First-principles data

Q: What does GGA-PBE give for Sn3Si2GeC6 (Cm)?
A: The unit cell volume (Z = 2) is 328.3 Å³ and the volume per atom is 13.68 Å³.

Q: What does r²SCAN give for FeGaAlSe4 (I-4)?
A: The volume of the conventional unit cell (Z = 2) is 342.9 Å³.

Task: estimate the PET-MAD-S 1.6 (machine-learned potential) result for AlGa3Sc4N8 (P-4, no. 81).
Answer: unit cell volume 203.6 Å³, number of formula units Z 1 and volume per atom 12.72 Å³

Task: estimate the r2SCAN+D3(BJ) result for GeSn3S6Te2 (P3m1, no. 156).
Answer: unit cell volume 291.1 Å³ and number of atoms in the cell 12

Task: estimate the HSE result for Li2MgSiS4 (I-42m, no. 121).
Answer: unit-cell volume 318.6 Å³ and number of atoms in the cell 16

Q: What does GFN1-xTB (tight binding) give for TaWMo2Se8 (Pmm2)?
A: The unit cell volume is 228.9 Å³ and the number of atoms in the cell is 12.

Q: What does HSEsol give for AlCu (P2/m, no. 10)?
A: The cell volume (Z = 1) is 26.14 Å³.

Task: estimate the MACE-MPA-0 (machine-learned potential) result for SnSi7Ge8 (Cm).
Answer: unit cell volume 719.7 Å³ and number of formula units Z 2

Task: estimate the r²SCAN result for Sn4BiPTe4 (R3m, no. 160).
Answer: volume of the unit cell (hexagonal axes) 933.9 Å³ and number of atoms in the cell 30

Q: What does GGA-PBEsol give for SnIn2Au6 (C2/m, no. 12)?
A: The unit-cell volume is 343.4 Å³, the number of formula units Z is 2 and the volume per atom is 19.08 Å³.

Task: estimate the SG4 result for Zn3Hg3Se4Te2 (Cm, no. 8).
Answer: volume of the conventional unit cell 657.5 Å³, number of atoms in the cell 24 and volume per atom 27.40 Å³

Task: estimate the GGA-PBEsol result for MoAl6O12 (R-3, no. 148).
Answer: cell volume (hexagonal axes, 57 atoms) 516.2 Å³

Task: estimate the r2SCAN+rVV10 result for Al3Y3La3LiSe14 (P3, no. 143).
Answer: cell volume (Z = 1) 586.1 Å³ and volume per atom 24.42 Å³

Task: estimate the PET-OMat-S+D3(BJ) (machine-learned potential) result for Zr3Ge3N8 (R3, no. 146).
Answer: cell volume V (hexagonal axes, 42 atoms) 532.3 Å³

Task: estimate the r²SCAN result for Ta4Zn2C3 (P-3m1).
Answer: unit cell volume 118.1 Å³, number of formula units Z 1 and volume per atom 13.12 Å³

Q: What does r²SCAN give for Y3Rh7P4 (C2/m)?
A: The volume of the conventional unit cell is 439.6 Å³ and the number of formula units Z is 2.